First-principles data

chalcopyrite CdSnP₂
functional: r2SCAN+rVV10
thermal pressure at 300 K (a): 0.95 MPa/K
thermal pressure at 300 K (b): 0.95 MPa/K
thermal pressure at 300 K (c): 0.87 MPa/K